r2SCAN run on tetragonal PbBiOF3 [P4/nmm, No. 129] finished: unit cell volume = 193.8 Å³, number of formula units Z = 2
PET-OMat-S (machine-learned potential) run on tetragonal RbTl2TaSe4 [I-42m, No. 121] finished: unit cell volume = 554.7 Å³, number of atoms in the cell = 16
PBEsol+D3 run on monoclinic Sr2TeBr2 [C2/m, No. 12] finished: unit cell volume (Z = 2) = 338.1 Å³, volume per atom = 33.81 Å³
PBEsol run on monoclinic YNbO4 (yttrium orthoniobate) [P2_1, No. 4] finished: unit cell volume (12 atoms) = 140.5 Å³
r2SCAN+rVV10 run on orthorhombic Au2SnSeS2 [Cmc2_1, No. 36] finished: unit cell volume = 615.1 Å³, number of atoms in the cell = 24
PBEsol run on orthorhombic LaZnAs [Cmcm, No. 63] finished: unit cell volume = 260.5 Å³, number of formula units Z = 4
r2SCAN run on Ruddlesden-Popper Ba2ZrO4 finished: unit cell volume = 237.3 Å³, number of formula units Z = 2
PBEsol run on post-perovskite magnesium metagermanate finished: cell volume V (Z = 4) = 183.9 Å³
r2SCAN run on orthorhombic MgHf2Zr2 [Cmcm, No. 63] finished: cell volume = 454.6 Å³, number of formula units Z = 4, volume per atom = 22.73 Å³
r2SCAN run on triclinic In4Al2B2Sb3As5 [P1, No. 1] finished: cell volume V (16 atoms) = 402.1 Å³
r2SCAN+rVV10 run on aeschynite-type calcium metatantalate finished: unit-cell volume (Z = 4) = 441.7 Å³, volume per atom = 12.27 Å³
LDA run on monoclinic TlGaPBi [Cc, No. 9] finished: cell volume = 447.6 Å³, number of atoms in the cell = 16
PET-OMat-S (machine-learned potential) run on rock-salt calcia [Fm-3m, No. 225] finished: unit cell volume (Z = 4) = 113.4 Å³
r2SCAN run on fluorite-type lanthanum dihydride finished: conventional cell volume = 181.9 Å³, number of atoms in the cell = 12, volume per atom = 15.16 Å³
PET-MAD-S 1.6+D3(BJ) (machine-learned potential) run on monoclinic PbCd4TeSe4 [Cm, No. 8] finished: unit-cell volume = 614.5 Å³, number of atoms in the cell = 20
r2SCAN run on rhombohedral Hf3TaC4 [R-3m, No. 166] finished: unit cell volume (hexagonal axes, 24 atoms) = 290.4 Å³, volume per atom = 12.10 Å³
r2SCAN run on tetragonal ThAu2Al2 [P4/nmm, No. 129] finished: volume of the conventional unit cell = 201.2 Å³, number of formula units Z = 2, volume per atom = 20.12 Å³
PBEsol run on trigonal LiYTe2 [P-3m1, No. 164] finished: unit cell volume = 108.9 Å³, number of formula units Z = 1
r2SCAN run on monoclinic Zn4NiS5 [C2, No. 5] finished: volume of the conventional unit cell (20 atoms) = 384.4 Å³, volume per atom = 19.22 Å³
r2SCAN+rVV10 run on cubic Hg3BeSe4 [P-43m, No. 215] finished: conventional cell volume (8 atoms) = 203.8 Å³
r2SCAN+rVV10 run on 1T-tin(IV) selenide [P-3m1, No. 164] finished: unit-cell volume = 78.99 Å³, number of atoms in the cell = 3
LDA run on A15 niobium stannide finished: cell volume V = 142.3 Å³, number of formula units Z = 2
r2SCAN run on CsAuO [Cmcm] finished: cell volume = 369.6 Å³, number of formula units Z = 4
r2SCAN run on orthorhombic Sc4BiTe3 [Pmmm, No. 47] finished: volume of the unit cell = 207.9 Å³, number of formula units Z = 1, volume per atom = 25.99 Å³
PBE run on tetragonal Heusler FeRh2Sb finished: cell volume = 120.8 Å³, number of formula units Z = 2
r2SCAN run on InAl4NAs4 [Imm2] finished: cell volume (20 atoms) = 410.3 Å³, volume per atom = 20.52 Å³
r2SCAN+U run on monoclinic SrLaFe2O6 [P2_1/m, No. 11] finished: unit cell volume = 236.0 Å³, number of formula units Z = 2
HSEsol run on orthorhombic HfTa2C2 [Immm, No. 71] finished: cell volume V = 134.2 Å³, number of formula units Z = 2
r2SCAN run on Pb6S5Se [C2/m] finished: volume of the unit cell (Z = 2) = 652.6 Å³
BEEF-vdW run on trigonal Y2CI2 [P-3m1, No. 164] finished: unit cell volume = 142.8 Å³, number of atoms in the cell = 5
r2SCAN run on hexagonal Ga6As4O15 [P6_3mc, No. 186] finished: cell volume = 648.5 Å³, number of atoms in the cell = 50, volume per atom = 12.97 Å³
PBEsol run on rhombohedral KBe2BO3F2 [R-3c, No. 167] finished: conventional cell volume (hexagonal axes, 54 atoms) = 639.7 Å³